Within BEEF-vdW, L12 TiNi3 in Pm-3m is found to have a conventional cell volume of 47.56 Å³ and a number of formula units Z of 1.